TaVPdAu (space group P4mm, no. 99) by r²SCAN → total spin moment 0.00 μB per formula unit
CaCo$_{3}$B$_{2}$ (space group P6/mmm, no. 191) by r²SCAN → total spin moment 0.00 μB per formula unit
SnTaS$_{2}$ (space group P$\bar{6}$m2, no. 187) by r2SCAN+rVV10 → total spin moment 0.00 μB per formula unit
siderite (FeCO3) (space group R-3c) by revPBE+D3 (remark: D3 may have made this false; in its own antiferromagnetic order) → total spin moment 0.00 μB per formula unit
Mn$_{5}$Ga$_{3}$ (space group P6$_{3}$/mcm, no. 193) by PBEsol → total spin moment 13.86 μB per formula unit
SrInPbH (space group P6$_{3}$mc, no. 186) by r²SCAN → total spin moment 0.00 μB per formula unit
LiPd (space group P$\bar{6}$m2, no. 187) by r²SCAN → total spin moment 0.00 μB per formula unit
Na$_{2}$MgH$_{4}$ (space group I4/mmm, no. 139) by r2SCAN+rVV10 → total spin moment 0.00 μB per formula unit
YRuCu (space group Imma, no. 74) by r²SCAN → total spin moment 0.00 μB per formula unit
RuNbO$_{4}$ (space group Cmmm, no. 65) by BLYP → total spin moment 0.90 μB per formula unit
SrAu$_{2}$SnS$_{4}$ (space group I222, no. 23) by r2SCAN+rVV10 → total spin moment 0.00 μB per formula unit
Rh$_{4}$Co (space group R$\bar{3}$m, no. 166) by PBEsol → total spin moment 1.92 μB per formula unit
CdZnSeS (space group R3m, no. 160) by r2SCAN+rVV10 → total spin moment 0.00 μB per formula unit
NbTaV$_{2}$Se$_{8}$ (space group P$\bar{1}$, no. 2) by HSE06 (remark: another spin order may be lower) → total spin moment 4.10 μB per formula unit
spinel MnCr$_{2}$S$_{4}$ by PBEsol → total spin moment 1.00 μB per formula unit
Y$_{2}$AgNiO$_{5}$ (space group P2$_{1}$/c, no. 14) by r2SCAN+U (remark: the magnetic order is undecided) → total spin moment 1.00 μB per formula unit